First-principles data

CsLa(SO₄)₂ (cesium lanthanum sulfate) (space group P-3)
functional: r²SCAN
energy separation ΔE to the next valence band: 0.00 eV

C12H10Cl2HgN2O4 (space group P-1)
functional: r2SCAN+rVV10
energy separation ΔE to the next valence band: 0.05 eV

Ag₃BiF₆ (space group P2₁/c)
functional: r²SCAN
energy separation ΔE to the next valence band: 0.00 eV

TlSmP2Se6 (space group P21)
functional: r2SCAN+rVV10
energy separation ΔE to the next valence band: 0.09 eV

La₃O₁₂Sc₅ (space group Ia-3d)
functional: r²SCAN
energy separation ΔE to the next valence band: 0.08 eV

HgO₃RbY (space group P2₁/m)
functional: r²SCAN
energy separation ΔE to the next valence band: 0.01 eV

InAsO₄ (indium arsenate) (space group Pnma)
functional: r²SCAN
energy separation ΔE to the next valence band: 0.00 eV

Fr3As2Br9 (space group P-3m1)
functional: r2SCAN+rVV10
energy separation ΔE to the next valence band: 0.49 eV

C11H11F5O3S (space group P-1)
functional: r2SCAN+rVV10
energy separation ΔE to the next valence band: 0.29 eV

AsRuSb (space group P2₁/c)
functional: r²SCAN
energy separation ΔE to the next valence band: 0.00 eV

C₁₈H₁₄N₄O₆Zn (space group P-1)
functional: r2SCAN+rVV10
energy separation ΔE to the next valence band: 0.02 eV

C₉H₁₁AlO₂S (space group P-1)
functional: r2SCAN+rVV10
energy separation ΔE to the next valence band: 0.01 eV

Cl₇Cs₃Ti (space group P4/mbm)
functional: r2SCAN+rVV10
energy separation ΔE to the next valence band: 0.00 eV

Ba3(BO3)(PO4) (space group P63mc)
functional: r²SCAN
energy separation ΔE to the next valence band: 0.00 eV

BaBe2(BO3)2 (space group Fddd)
functional: r²SCAN
energy separation ΔE to the next valence band: 0.00 eV

GaS (gallium(II) sulfide) (space group R-3m)
functional: r2SCAN+rVV10
energy separation ΔE to the next valence band: 1.52 eV

K₂PtSTe (space group Imm2)
functional: r2SCAN+rVV10
energy separation ΔE to the next valence band: 0.24 eV

MgSbO2Br (space group P21/m)
functional: r2SCAN+rVV10
energy separation ΔE to the next valence band: 1.09 eV

BeF₅K₃ (space group I4/mcm)
functional: r²SCAN
energy separation ΔE to the next valence band: 0.00 eV

InPb₈Rb₅ (space group R-3m)
functional: r²SCAN
energy separation ΔE to the next valence band: 0.36 eV

Li2ScAsSe4 (space group P2/m)
functional: r²SCAN
energy separation ΔE to the next valence band: 0.98 eV

Ba2CeZnS5 (space group Cmc21)
functional: r2SCAN+rVV10
energy separation ΔE to the next valence band: 0.07 eV

TlLuP2S6 (space group P21)
functional: r²SCAN
energy separation ΔE to the next valence band: 0.10 eV

C₁₅H₁₂CdN₄O₄ (space group P-1)
functional: r2SCAN+rVV10
energy separation ΔE to the next valence band: 0.01 eV

Na₂O₄SnZn (space group P2/m)
functional: r²SCAN
energy separation ΔE to the next valence band: 0.39 eV

DyK₃O₇Si₂ (space group P6₃/mcm)
functional: r²SCAN
energy separation ΔE to the next valence band: 0.00 eV

CaCd₂P₂ (space group P-3m1)
functional: r²SCAN
energy separation ΔE to the next valence band: 0.00 eV

C9H3N3 (space group C2/c)
functional: r2SCAN+rVV10
energy separation ΔE to the next valence band: 0.00 eV

Cs₂F₆RbTl (space group Fm-3m)
functional: r²SCAN
energy separation ΔE to the next valence band: 0.00 eV

AuLaSTe (space group Pbcm)
functional: r2SCAN+rVV10
energy separation ΔE to the next valence band: 0.14 eV

C₁₄H₂₆CdN₂O₁₂ (space group P-1)
functional: r2SCAN+rVV10
energy separation ΔE to the next valence band: 0.00 eV

K₃NaO₆Se₂ (space group P-3m1)
functional: r²SCAN
energy separation ΔE to the next valence band: 0.13 eV